Calculated properties

According to LDA, TaMoCo3Al3 in Pmm2 (remark: another spin order may be lower) has a total spin moment of 1.65 μB/formula unit.
According to r²SCAN, WRh6Pt2Zn in C2/m, no. 12 has a total magnetic moment of 0.00 μB per formula unit.
At the r²SCAN level, Ag2IrWO6 in P2/m, no. 10 (remark: the magnetic order is undecided) shows a total spin moment of 0.26 μB per formula unit.
At the r2SCAN+rVV10 level, KAgReCl6 in P-31c, no. 163 shows a total magnetic moment of 0.00 μB per formula unit.
At the r²SCAN level, CsV4C4 in Cmmm, no. 65 (remark: the magnetic order is undecided) shows a magnetic moment of 1.67 μB per formula unit.
According to HISS, TiAg in Pmma, no. 51 (remark: another spin order may be lower) has a net moment of 1.73 μB/formula unit.
At the r²SCAN level, Rh2Co3Ru in P-1, no. 2 (remark: another spin order may be lower) shows a total magnetic moment per formula unit of 7.66 μB.
According to r²SCAN, MnNi2CuN in P4/mmm has a total magnetic moment of 0.00 μB/formula unit.
According to HSE, V4AlSe8 in F-43m, no. 216 has a total magnetic moment per formula unit of 5.00 μB.
According to r²SCAN, MgScHfN3 in Imm2, no. 44 has a net magnetic moment of 0.00 μB per formula unit.
At the r²SCAN level, Fe4HfN5 in R3m, no. 160 shows a magnetic moment per formula unit of 0.00 μB.
According to LDA, HfZrVTe6 in R3, no. 146 (remark: another spin order may be lower) has a net moment per formula unit of 1.40 μB.